Calculated properties

With GGA-PBE, we obtain for PrNi4Ge2 [P4_2/mnm] a unit cell volume of 207.9 Å³, a number of formula units Z of 2 and a volume per atom of 14.85 Å³.
With SevenNet-0 (machine-learned potential), we obtain for MgTlO6I [P312] a unit cell volume (Z = 1) of 113.8 Å³ and a volume per atom of 12.64 Å³.
With r2SCAN meta-GGA, we obtain for Ca2CuSi3 [Imm2] a unit cell volume of 236.9 Å³ and a number of formula units Z of 2.
With HSEsol, we obtain for HfPd2In [P4/mmm] a unit cell volume of 70.54 Å³, a number of formula units Z of 1 and a volume per atom of 17.63 Å³.
With PET-OMAD-S (machine-learned potential), we obtain for AuF (gold monofluoride) [Fm-3m] a unit cell volume of 120.4 Å³ and a number of atoms in the cell of 8.
Calculations on CoCuAl4 [R-3m] with r2SCAN meta-GGA yield a unit cell volume (hexagonal axes) of 275.4 Å³ and a number of formula units Z of 3.
With revPBE, we obtain for HfO2 (hafnium(IV) oxide) [P4_2/nmc] a unit cell volume of 69.22 Å³ and a number of formula units Z of 2.
With HSEsol, we obtain for CaMg7Cd8Te4Se12 [P1] a unit cell volume (32 atoms) of 924.2 Å³.
With HSEsol, we obtain for stannite Cu2CdSiTe4 [I-42m] a unit cell volume of 436.0 Å³ and a number of formula units Z of 2.
With r2SCAN meta-GGA, we obtain for CdSnAs2 (cadmium tin diarsenide) [R-3m] a unit cell volume (hexagonal axes, 12 atoms) of 274.0 Å³ and a volume per atom of 22.84 Å³.
With HSE06 hybrid DFT, we obtain for Ti2Sn3O10 [Cmm2] a unit cell volume (Z = 4) of 679.8 Å³.
Calculations on CsCu12Se12 [Fmmm] with r2SCAN+rVV10 yield a unit cell volume of 2252 Å³ and a number of atoms in the cell of 100.
Calculations on Pt6NiBi [P4/mmm] with HSE03 (remark: doubtful) yield a unit cell volume (Z = 1) of 127.6 Å³ and a volume per atom of 15.94 Å³.
Calculations on Ba2SrRhSe6 [Fm-3m] with GGA-PBEsol yield a unit cell volume (40 atoms) of 1144 Å³ and a volume per atom of 28.59 Å³.
Calculations on TaNbAs2P2 [Pm] with SevenNet-l3i5 (machine-learned potential) yield a unit cell volume (12 atoms) of 203.6 Å³.
With AM05, we obtain for Ba3MgTa2O9 [P-3m1] a unit cell volume (15 atoms) of 203.8 Å³.
Calculations on Sr3Ca3Co2CuAl3 [Cm] with HSE12 yield a unit cell volume of 729.0 Å³ and a number of formula units Z of 2.
Calculations on Ag3CdF6 [P2_1/c] with r2SCAN meta-GGA yield a unit cell volume (20 atoms) of 295.0 Å³.
Calculations on NbMnC [Pnc2] with SevenNet-0 (machine-learned potential) yield a unit cell volume (12 atoms) of 142.0 Å³.
With r2SCAN+rVV10, we obtain for Sr(SeCN)2 [C2/c] a unit cell volume of 565.3 Å³ and a number of formula units Z of 4.
Calculations on Hf2MoWO10 [Cm] with GGA-PBE yield a unit cell volume of 391.7 Å³ and a number of formula units Z of 2.
Calculations on Lu2AlSi2 [Immm] with HSE06 hybrid DFT yield a unit cell volume of 191.0 Å³ and a number of formula units Z of 2.
Calculations on BiSbSTeSe [Cm] with rVV10 yield a unit cell volume of 601.2 Å³ and a number of formula units Z of 4.
Calculations on BaIrH6 [R-3m] with SevenNet-0 (machine-learned potential) yield a unit cell volume (hexagonal axes) of 307.6 Å³ and a number of formula units Z of 3.
With r2SCAN meta-GGA, we obtain for Hf4ReRh2Ir [P4/mmm] a unit cell volume of 137.8 Å³ and a number of atoms in the cell of 8.
Calculations on AlBAsSb [Pmm2] with GGA-PBEsol yield a unit cell volume (Z = 1) of 82.43 Å³.
Calculations on MnSnOCl2 [Cmcm] with r2SCAN+U+rVV10 yield a unit cell volume of 410.4 Å³ and a number of formula units Z of 4.
With r2SCAN meta-GGA, we obtain for Ba2Pa2O7 [Fd-3m] a unit cell volume (88 atoms) of 1562 Å³.
With GGA-PBEsol, we obtain for SrIrAs [P6_3/mmc] a unit cell volume (6 atoms) of 136.1 Å³.
With GGA-PBEsol, we obtain for SrNb2O6 (strontium metaniobate) [P-31m] a unit cell volume of 128.0 Å³ and a number of atoms in the cell of 9.
Calculations on Ti9N [R-3m] with r2SCAN meta-GGA yield a unit cell volume (hexagonal axes) of 482.1 Å³ and a number of formula units Z of 3.
Calculations on BiGaO3 [I4/mcm] with MACE-MPA-0 (machine-learned potential) yield a unit cell volume of 239.6 Å³ and a number of atoms in the cell of 20.